Simulation summary

compound, symmetry, case, functional, result
orthorhombic C4H4N2NiO10V4, No. 63, -, r2SCAN+rVV10, average QTAIM charge of Ni 1.39 e; average QTAIM charge of V 2.22 e; average QTAIM charge of C 0.58 e; average QTAIM charge of O -1.05 e; average QTAIM charge of N -1.30 e; average QTAIM charge of H 0.12 e
tetragonal CuZn2AlS4, No. 121, F_S defect, r2SCAN with HSE06 band edges, (-1/+1) level relative to the valence band maximum 2.08 eV; (-1/+1) level's depth below the conduction band minimum 1.00 eV